Calculated properties

HSE06 run on AgSnGeO5 (C2/c) finished: theoretical minimum direct band gap = 2.26 eV, theoretical band gap with SOC = 2.17 eV
r2SCAN run on Ca3MgS4 (P4/mmm) finished: S 3p PDOS per atom integrated over occupied states = 5.4, mean energy of the filled sulfur 3p states measured from the valence band edge = -1.56 eV
r2SCAN run on VPdB (Cmcm) finished: unscreened free-electron (Drude) plasma energy = 5.02 eV, smallest eigenvalue of the unscreened plasma frequency tensor = 2.73 eV, energy of the lowest-lying plasmon = 8.02 eV, localised surface plasmon Q factor (−ε1/ε2) for 633 nm light = 0.12, solar absorptance of an opaque sample = 37 %, visible light transmittance of a 10 nm film = 17 %
r2SCAN run on Sr2ScSbO6 (P21/c) finished: maximum polar LO phonon wavenumber = 757 1/cm
r²SCAN+U run on Sr3YFe2O9 (P-3m1) finished: worst-axis ρ0λ = 43.4 ×10⁻¹⁶ Ω m², degree of transport spin polarisation = 100 %
LDA+SOC run on LaRu2SiAs (I4mm) finished: DOS within ~0.2 eV of EF = 0.463 states/eV per atom
vdW-DF run on CS2 (P42/mnm), +0.75% biaxial strain in the (001) plane (remark: doubtful) finished: hole conductivity effective mass (directional harmonic mean) = 1.025 m0
r²SCAN+rVV10 run on tetragonal AgInS2(103)/tetragonal AgInSe2(103) junction, coincidence cell 3 finished: interfacial work of separation = 1.31 J/m^2, min. cross-interface atomic distance = 2.50 Å, dipole at the interface = 0.50 eV
r2SCAN run on spinel sodium molybdate finished: electric field gradient asymmetry η at the oxygen nucleus = 0.00, absolute value of eQV_zz/h at the oxygen nucleus = 1.58 MHz, highest ν_NQR(O) = 0.473 MHz
r2SCAN run on ZnAlPS (R3m) finished: density = 3.22 g/cm³, energy above the convex hull of competing phases = -8 meV per atom, atomisation energy per atom = 3.72 eV/atom
r2SCAN run on Er2Mn12P7 (P-6) finished: Er 5d PDOS per atom integrated over occupied states = 2.5, Mn 3d PDOS per atom integrated over occupied states = 5.8, occupied Mn 3d band center relative to the Fermi level = -2.75 eV, P 3p PDOS per atom integrated over occupied states = 4.0, occupied P 3p band center relative to the Fermi level = -4.83 eV
r2SCAN run on TiPd5Sb (P4/mmm) finished: Im ε_inter at ħω = 3 eV = 20, Im ε_inter at ħω = 5 eV = 5.9
r2SCAN run on Mg2RhSn2 (C2/m) finished: Rh 4d partial density of states at the Fermi level per eV per Rh atom = 0.42, Sn 5s partial density of states at the Fermi level per eV per Sn atom = 0.040, Sn 5p partial density of states at the Fermi level per eV per Sn atom = 0.48
HSE06 run on Rb2K2SI2 (I4/mmm) finished: theoretical minimum direct band gap = 2.40 eV, theoretical band gap with SOC = 2.37 eV, theoretical lowest direct bandgap including spin-orbit interaction = 2.37 eV
r2SCAN run on Sc3ZrP3 (P213) finished: avg. Bader vol. (Sc) = 11.1 Å^3, avg. Bader vol. (Zr) = 15.1 Å^3, avg. Bader vol. (P) = 25.4 Å^3
MACE-MPA-0 (machine-learned potential) run on Pt2CuAl (Pmmm) finished: formation enthalpy = -0.69 eV/atom
r²SCAN+rVV10 run on CaZnSb2 (Pnma) finished: density of states at the Fermi level with spin-orbit coupling = 0.07 per eV per atom
r²SCAN+rVV10 run on FrAcS2 (R-3m) finished: electron effective mass mn* (density of states) = 1.2 m0, CB effective density of states at 300 K = 3.5e+19 cm^-3, energy separation between the two lowest conduction bands = 2.14 eV, mh* = 1.6 m0, hole DOS mass mdh = 5.5 m0, effective density of states for holes at T = 300 K = 3.2e+20 cm^-3
r²SCAN+U run on SrMnVO5 (C2/c) finished: largest atomic magnetic moment = 3.19 μ_B, μ_0M_s = 0.00 T, energetic preference for ferromagnetism over the lowest-lying alternative ordering = -2 meV per magnetic atom
PET-MAD-S 1.6 (machine-learned potential) run on MgPb2Sn3Te6 (C2/m) finished: formation enthalpy = -0.47 eV/atom
HSE06 run on CuScSeS (C2/m) finished: theoretical electronic band gap = 1.68 eV
MS-B86bl run on Sr12Si3GeO4 (Pm), +3% [001] uniaxial strain finished: theoretical lowest direct band-gap energy E_dir = 0.679 eV
r²SCAN+rVV10 run on BiNiIn2S6 (P21/m) finished: me* along b = 0.41 m0, electron effective mass in a direction tilted 5 degrees from the perpendicular to the ab plane = 6.2 m0
HSE06 run on LiLuPdSn (F-43m) finished: theoretical electronic band gap = 0.45 eV
r²SCAN with spin–orbit coupling run on Sr2Zn2O2TeS (P3m1) (remark: The undoped crystal's own electrons and holes change the coefficient by 10 μV/K or more up to 10¹⁸ per cm³ at 900 K, and the second set's often at heavier doping and lower temperature too. Those values hang on the gap, and on giving electrons and holes the same relaxation time. r2SCAN usually makes a gap too narrow. HSE06 gives these bands a gap of 1.30 eV) finished: thermopower S (undoped, T = 600 K) = -83 uV/K, thermopower S (undoped, T = 900 K) = -86 uV/K
r²SCAN+U+rVV10 run on vivianite (Fe3(PO4)2·8H2O) finished: energy separation between the spin-up and spin-down valence band maxima = 0.00 eV, energy of the other spin channel's band edge above the conduction band minimum = 0.01 eV
AM05 run on RbCl2 (I4/mmm), under biaxial strain of +3% in the (110) plane, other dimensions fixed finished: theoretical lowest direct band-gap energy E_dir = 2.536 eV
r²SCAN+rVV10 run on PS (P21/c) finished: P 3p PDOS per atom integrated over occupied states = 3.1, S 3p PDOS per atom integrated over occupied states = 4.4, mean energy of the filled sulfur 3p states measured from the valence band edge = -3.16 eV
r²SCAN+rVV10 run on ZrSi2-type HfGe2(010)/rhombohedral AgScO2(0001) junction (remark: this method failed a lab check: work of separation) finished: interfacial work of separation = 2.01 J/m^2
r²SCAN+rVV10 run on Sr2SnS4 (P21/m) finished: E_above_hull = 54 meV per atom, atomisation energy per atom = 4.42 eV/atom, density = 3.76 g/cm³, spin-orbit-corrected formation energy per atom = -1.612 eV/atom [experiment: Sr2SnS4 (orthorhombic): density = 3.76 g/cm³ (X-ray density)]
r2SCAN run on Ta2FeCoIr2Zn2 (P-4m2) finished: shear modulus = 74.9 GPa, Young's modulus = 200 GPa, Poisson ratio = 0.34, density = 14.6 g/cm³, B = 207 GPa, elastic anisotropy (universal index) = 2.7
r2SCAN run on α-quartz silica, F–H complex (F_O–H_i) finished: metastable (+2/+1) CTL above the VBM = 3.50 eV, metastable (+1/0) CTL above the VBM = 0.63 eV, metastable (−1/−2) CTL above the VBM = 5.50 eV